DFT results

According to r²SCAN+rVV10, BaYS2 (space group R3m) has a plasma frequency of 3.66 eV, a rms Fermi velocity of 5.00 ×10⁵ m/s, a resistivity times mean free path of 19.8 ×10⁻¹⁶ Ω m², a lowest plasma frequency of 2.66 eV, a highest plasma frequency of 4.07 eV and a resistivity times mean free path along best axis of 16.7 ×10⁻¹⁶ Ω m².
According to r²SCAN, Hf2MoAl (space group Fm-3m, cubic) has a plasma frequency of 3.65 eV, a rms Fermi velocity of 4.01 ×10⁵ m/s and a resistivity times mean free path of 15.9 ×10⁻¹⁶ Ω m².
At the r²SCAN level, WCrRh6 (space group P-6m2, hexagonal) shows a plasma frequency of 4.07 eV, a rms Fermi velocity of 3.26 ×10⁵ m/s, a resistivity times mean free path of 10.5 ×10⁻¹⁶ Ω m², a lowest plasma frequency of 3.58 eV, a highest plasma frequency of 4.30 eV and a resistivity times mean free path along best axis of 9.79 ×10⁻¹⁶ Ω m².
At the r²SCAN level, Mg3In (space group P63/mmc) shows a plasma frequency of 6.80 eV, a rms Fermi velocity of 9.55 ×10⁵ m/s, a resistivity times mean free path of 10.9 ×10⁻¹⁶ Ω m², a lowest plasma frequency of 6.79 eV, a highest plasma frequency of 6.82 eV and a resistivity times mean free path along best axis of 10.8 ×10⁻¹⁶ Ω m².
According to r²SCAN, ZrPd15Bi4 (space group P4/mmm, tetragonal) has a plasma frequency of 3.11 eV, a rms Fermi velocity of 2.74 ×10⁵ m/s, a resistivity times mean free path of 16.9 ×10⁻¹⁶ Ω m², a lowest plasma frequency of 2.39 eV, a highest plasma frequency of 3.41 eV and a resistivity times mean free path along best axis of 14.1 ×10⁻¹⁶ Ω m².
At the r²SCAN level, LaNi2PN (space group Cmcm, orthorhombic) shows a plasma frequency of 3.28 eV, a rms Fermi velocity of 3.01 ×10⁵ m/s, a resistivity times mean free path of 14.8 ×10⁻¹⁶ Ω m², a lowest plasma frequency of 3.02 eV, a highest plasma frequency of 3.50 eV and a resistivity times mean free path along best axis of 12.8 ×10⁻¹⁶ Ω m².
At the r²SCAN level, UMo6S8 (space group R-3) shows a plasma frequency of 1.27 eV, a rms Fermi velocity of 1.63 ×10⁵ m/s, a resistivity times mean free path of 55.4 ×10⁻¹⁶ Ω m², a lowest plasma frequency of 0.93 eV, a highest plasma frequency of 1.77 eV and a resistivity times mean free path along best axis of 31.4 ×10⁻¹⁶ Ω m².
At the r²SCAN level, La4Cu5As8 (space group Amm2) shows a plasma frequency of 3.53 eV, a rms Fermi velocity of 7.88 ×10⁵ m/s, a resistivity times mean free path of 34.6 ×10⁻¹⁶ Ω m², a lowest plasma frequency of 0.78 eV, a highest plasma frequency of 4.30 eV and a resistivity times mean free path along best axis of 23.6 ×10⁻¹⁶ Ω m².
According to r²SCAN, Ag5Ga2Sn (space group Immm, orthorhombic) has a plasma frequency of 6.84 eV, a rms Fermi velocity of 10.5 ×10⁵ m/s, a resistivity times mean free path of 11.8 ×10⁻¹⁶ Ω m², a lowest plasma frequency of 6.23 eV, a highest plasma frequency of 7.15 eV and a resistivity times mean free path along best axis of 10.7 ×10⁻¹⁶ Ω m².
At the r²SCAN level, Y4TlIn3 (space group P4/mmm) shows a plasma frequency of 3.64 eV, a rms Fermi velocity of 5.14 ×10⁵ m/s, a resistivity times mean free path of 23.0 ×10⁻¹⁶ Ω m², a lowest plasma frequency of 3.26 eV, a highest plasma frequency of 3.81 eV and a resistivity times mean free path along best axis of 21.5 ×10⁻¹⁶ Ω m².
At the r²SCAN level, Pt6CuGa2 (space group P4_2/mnm, tetragonal) shows a plasma frequency of 3.96 eV, a rms Fermi velocity of 3.70 ×10⁵ m/s, a resistivity times mean free path of 13.7 ×10⁻¹⁶ Ω m², a lowest plasma frequency of 3.85 eV, a highest plasma frequency of 4.01 eV and a resistivity times mean free path along best axis of 13.3 ×10⁻¹⁶ Ω m².
At the r²SCAN level, Co3Ir (space group Pm-3m, cubic) shows a plasma frequency of 6.83 eV, a rms Fermi velocity of 5.23 ×10⁵ m/s, a resistivity times mean free path of 6.36 ×10⁻¹⁶ Ω m² and a spin polarisation of current of 10 %.
According to r²SCAN, Sr3Rh2Ga2 (space group Pbcm, orthorhombic) has a plasma frequency of 1.78 eV, a rms Fermi velocity of 2.67 ×10⁵ m/s, a resistivity times mean free path of 45.0 ×10⁻¹⁶ Ω m², a lowest plasma frequency of 1.54 eV, a highest plasma frequency of 2.00 eV and a resistivity times mean free path along best axis of 35.7 ×10⁻¹⁶ Ω m².
According to r²SCAN, CaRu2SiC (space group Cmcm) has a plasma frequency of 3.66 eV, a rms Fermi velocity of 3.42 ×10⁵ m/s, a resistivity times mean free path of 13.3 ×10⁻¹⁶ Ω m², a lowest plasma frequency of 2.88 eV, a highest plasma frequency of 4.05 eV and a resistivity times mean free path along best axis of 11.1 ×10⁻¹⁶ Ω m².
At the r²SCAN level, SrIrGe (space group P2_13, cubic) shows a plasma frequency of 3.42 eV, a rms Fermi velocity of 3.75 ×10⁵ m/s and a resistivity times mean free path of 18.3 ×10⁻¹⁶ Ω m².
At the r²SCAN+rVV10 level, HfNbTe4 (space group P-3m1, trigonal) shows a plasma frequency of 2.76 eV, a rms Fermi velocity of 4.63 ×10⁵ m/s, a resistivity times mean free path of 31.4 ×10⁻¹⁶ Ω m², a lowest plasma frequency of 0.71 eV, a highest plasma frequency of 3.34 eV and a resistivity times mean free path along best axis of 21.4 ×10⁻¹⁶ Ω m².